DFT results

## orthorhombic La₂Cu₂O₅ in Pbam, orthorhombic, Cu 2p XPS peak, reference: copper, in space group 225
r²SCAN results
remark: Divalent Cu's line probably comes out about 2 eV too low, so even the shift's sign may be wrong
initial state part of the shift: -0.22 eV

## orthorhombic La₃Pt₄Zn₄ in Immm, orthorhombic, La 3d XPS peak, reference: fcc lanthanum, in space group 225
r²SCAN results
initial state part of the shift: -0.39 eV

## BaCu3O4 in Cmmm, Cu 2p core level, reference: copper, in space group 225
r²SCAN results
remark: Divalent Cu's line probably comes out about 2 eV too low, so even the shift's sign may be wrong
initial state part of the shift: 0.14 eV

## rhombohedral La₄Ti₃O₁₂ in R-3, rhombohedral, La 3d XPS peak, reference: fcc lanthanum, in space group 225
r²SCAN results
initial state part of the shift: -3.18 eV